Computed values

r2SCAN+rVV10 with HSE06 band edges predicts that Ga2AsP (100) [zincblende (110)] on a rhombohedral BaTiO3 (11-20) substrate has a valence band offset E_v(Ga2AsP) − E_v(BaTiO3) of 3.54 eV and a conduction band offset E_c(Ga2AsP) − E_c(BaTiO3) of 1.63 eV.
r2SCAN+rVV10 with HSE06 band edges predicts that Ba4Sb2O (101) on a CuGaS2 (103) substrate has a valence band offset E_v(Ba4Sb2O) − E_v(CuGaS2) of 0.91 eV and a conduction band offset E_c(Ba4Sb2O) − E_c(CuGaS2) of -0.32 eV.
r2SCAN+rVV10 with HSE06 band edges predicts that TiO2 (110) [P42/mnm] on an InP (110) substrate has a valence band offset E_v(TiO2) − E_v(InP) of -1.67 eV and a conduction band offset E_c(TiO2) − E_c(InP) of 0.324 eV.
r2SCAN+rVV10 with HSE06 band edges predicts that ZnAl2Se4 (100) on a GaP (100) substrate has a valence band offset E_v(ZnAl2Se4) − E_v(GaP) of -1.74 eV and a conduction band offset E_c(ZnAl2Se4) − E_c(GaP) of -0.72 eV.
r2SCAN+rVV10 with HSE06 band edges gives Mg3Sb2 (01-11) on a Cu2CdGeTe4 (001) substrate, fit 2 a valence band offset E_v(Mg3Sb2) − E_v(Cu2CdGeTe4) of -0.419 eV and a conduction band offset E_c(Mg3Sb2) − E_c(Cu2CdGeTe4) of -0.427 eV.
r2SCAN+rVV10 with HSE06 band edges gives ZnGeAs2 (110) on a Mg2Ge (110) substrate a valence band offset E_v(ZnGeAs2) − E_v(Mg2Ge) of -0.24 eV and a conduction band offset E_c(ZnGeAs2) − E_c(Mg2Ge) of 0.36 eV.
r2SCAN+rVV10 with HSE06 band edges gives Pb3O4 (100) on a MgMoO4 (010) substrate a valence band offset E_v(Pb3O4) − E_v(MgMoO4) of 1.36 eV and a conduction band offset E_c(Pb3O4) − E_c(MgMoO4) of -2.02 eV.
r2SCAN+rVV10 with HSE06 band edges predicts that InSb (110) on a SrHfO3 (001) substrate has a valence band offset E_v(InSb) − E_v(SrHfO3) of 3.49 eV and a conduction band offset E_c(InSb) − E_c(SrHfO3) of -2.16 eV.